Simulation summary

With r2SCAN, we obtain for Al3NiW2 (R-3m) (-4.5% uniaxial strain along [0001]) a density of states within about 0.2 eV of the Fermi energy of 0.366 states/eV per atom, a strain energy of 40.76 meV atom⁻¹ and a uniaxial stress (tension positive) of -21.76 GPa. With PBEsol, we obtain for PtNiPdSi2 (Pmc2_1) a density of states within about 0.2 eV of the Fermi energy of 0.148 states/eV per atom. With BEEF-vdW, we obtain for Rh2RuTa (P4/mmm) a density of states within about 0.2 eV of the Fermi energy of 0.830 states/eV per atom and a mean magnitude of the group velocity on the Fermi surface of 4.508 10⁵ m/s. Calculations on CoTa (Pnma) with PBEsol yield a density of states within about 0.2 eV of the Fermi energy of 0.658 states/eV per atom, a Voigt–Reuss–Hill shear modulus of 79.38 GPa, an E_Hill of 215.0 GPa, a VRH Poisson's ratio of 0.354, a polycrystalline longitudinal sound velocity of 4.954 km s⁻¹ and a vt (polycrystal) of 2.354 km s⁻¹. With LDA, we obtain for TiW3 (Immm) a density of states within about 0.2 eV of the Fermi energy of 0.719 states/eV per atom and a mean magnitude of the group velocity on the Fermi surface of 4.592 10⁵ m/s. With LDA, we obtain for Cu3Ti3SiGe2 (P-62m) a density of states within about 0.2 eV of the Fermi energy of 0.729 states/eV per atom. Calculations on CaAgAs (P-6m2) with SCAN+rVV10 yield a density of states within about 0.2 eV of the Fermi energy of 0.203 states/eV per atom and a mean magnitude of the group velocity on the Fermi surface of 4.288 10⁵ m/s. With HSE06, we obtain for AuPtSr2N (P4/mmm) a density of states within about 0.2 eV of the Fermi energy of 0.347 states/eV per atom. With r2SCAN, we obtain for PdMnZr4P2 (Pm) a density of states within about 0.2 eV of the Fermi energy of 0.562 states/eV per atom, a spin polarization P close to the Fermi level of 4.73 % and a largest local magnetic moment (spin contribution) of 2.781 μB. With PBEsol, we obtain for Ag3CuRu2 (Amm2) (+1.5% biaxial strain in the (001) plane, other dimensions held) a density of states within about 0.2 eV of the Fermi energy of 1.193 states/eV per atom, a largest local magnetic moment (spin contribution) of 0.000 μB, a strain energy of 8.052 meV atom⁻¹ and a mean in-plane normal stress in the tension-positive convention of 5.734 GPa. With PBEsol, we obtain for Hf4O2AsTe (P-6m2) a density of states within about 0.2 eV of the Fermi energy of 0.545 states/eV per atom, a Voigt–Reuss–Hill shear modulus of 43.51 GPa, an E_Hill of 118.9 GPa, an elastic constant C11 of 193.0 GPa, an elastic constant C12 of 116.3 GPa and an elastic constant C13 of 116.9 GPa. Calculations on CoPdSi (F-43m) with r2SCAN+rVV10 yield a density of states within about 0.2 eV of the Fermi energy of 0.558 states/eV per atom and a mean magnitude of the group velocity on the Fermi surface of 5.011 10⁵ m/s. Calculations on NiPtAl2 (P4/mmm) (on the lattice of RuPtAl2) with WC yield a density of states within about 0.2 eV of the Fermi energy of 0.404 states/eV per atom, a mean magnitude of the group velocity on the Fermi surface of 7.033 10⁵ m/s and a largest local magnetic moment (spin contribution) of 0.000 μB. With TM, we obtain for VMoAl2N4 (P3m1) a density of states within about 0.2 eV of the Fermi energy of 0.290 states/eV per atom. With PBEsol+SOC, we obtain for Ni3HoB2 (P6/mmm) (remark: not the ground state; doubtful) a density of states within about 0.2 eV of the Fermi energy of 1.200 states/eV per atom. With HSE06, we obtain for Co4Si (I4/m) (-0.5% uniaxial strain along [001]) a density of states within about 0.2 eV of the Fermi energy of 0.230 states/eV per atom, a spin polarization P close to the Fermi level of 15.97 %, a largest local magnetic moment (spin contribution) of 1.826 μB, a strain energy of 0.164 meV atom⁻¹ and a uniaxial stress (tension positive) of -0.520 GPa. With HSE06, we obtain for CoGe2 (C2/m) (+2% biaxial strain in the (001) plane) a density of states within about 0.2 eV of the Fermi energy of 0.365 states/eV per atom. Calculations on Ga2Ba3Si4 (C2/m) with SOGGA yield a density of states within about 0.2 eV of the Fermi energy of 0.457 states/eV per atom. With LDA, we obtain for AuCuRhSc (Pmmm) (on the lattice of ScRhPtAu) a density of states within about 0.2 eV of the Fermi energy of 0.198 states/eV per atom and a mean magnitude of the group velocity on the Fermi surface of 5.420 10⁵ m/s. With LDA+U, we obtain for VO2 (Fmm2) (on the lattice of TaO2) a density of states within about 0.2 eV of the Fermi energy of 0.273 states/eV per atom, a mean magnitude of the group velocity on the Fermi surface of 2.660 10⁵ m/s, a spin polarization P close to the Fermi level of 69.87 % and a largest local magnetic moment (spin contribution) of 1.108 μB. With PBEsol, we obtain for α-Fe2O3(11-20) surface (4.7 Å film) a density of states within about 0.2 eV of the Fermi energy of 0.762 states/eV per atom, a spin polarization P close to the Fermi level of -96.42 % and a largest local magnetic moment (spin contribution) of 2.428 μB. With r2SCAN+SOC, we obtain for AlCdPt2In2 (P-4m2) (on the lattice of MgCdPt2In2) a density of states within about 0.2 eV of the Fermi energy of 0.370 states/eV per atom. With WC, we obtain for AgPd2W (P4/mmm) (at 16 GPa) a density of states within about 0.2 eV of the Fermi energy of 0.928 states/eV per atom and a mean magnitude of the group velocity on the Fermi surface of 3.755 10⁵ m/s. Calculations on Zr3Au3Cu2 (P-62m) with BLYP yield a density of states within about 0.2 eV of the Fermi energy of 1.035 states/eV per atom. Calculations on Al2LuSi2 (P-3m1) (-1.6% biaxial strain in the (0001) plane) with r2SCAN+SOC yield a density of states within about 0.2 eV of the Fermi energy of 0.295 states/eV per atom, a strain energy of 5.260 meV atom⁻¹ and a mean in-plane normal stress in the tension-positive convention of -2.828 GPa. With PBEsol, we obtain for MnSe (P63/mmc) (remark: not the ground state) a density of states within about 0.2 eV of the Fermi energy of 0.806 states/eV per atom, a mean magnitude of the group velocity on the Fermi surface of 3.831 10⁵ m/s, a spin polarization P close to the Fermi level of -8.22 %, a Voigt–Reuss–Hill shear modulus of 31.75 GPa, an E_Hill of 76.72 GPa and an elastic constant C11 of 84.63 GPa. Calculations on GaCdIr2 (P4/mmm) with r2SCAN yield a density of states within about 0.2 eV of the Fermi energy of 0.275 states/eV per atom and a mean magnitude of the group velocity on the Fermi surface of 8.358 10⁵ m/s. With PBEsol, we obtain for Fe2BaC2 (I4/mmm) (+1.5% biaxial strain in the (001) plane) a density of states within about 0.2 eV of the Fermi energy of 0.566 states/eV per atom, a strain energy of 6.759 meV atom⁻¹ and a mean in-plane normal stress in the tension-positive convention of 5.334 GPa. With r2SCAN+D3(BJ), we obtain for a sheet of IrSnSe4 (C2/m) (4 layers) a density of states within about 0.2 eV of the Fermi energy of 0.574 states/eV per atom. With LDA, we obtain for Ga2MgTe4 (I422) (at 6 GPa) a density of states within about 0.2 eV of the Fermi energy of 0.107 states/eV per atom. Calculations on Al3Co4Cr (P4/mmm) with PBEsol yield a density of states within about 0.2 eV of the Fermi energy of 0.613 states/eV per atom, a spin polarization P close to the Fermi level of 73.00 % and a largest local magnetic moment (spin contribution) of 1.435 μB. Calculations on Pb2GeSn (R-3m) with vdW-DF-C09 yield a density of states within about 0.2 eV of the Fermi energy of 0.211 states/eV per atom.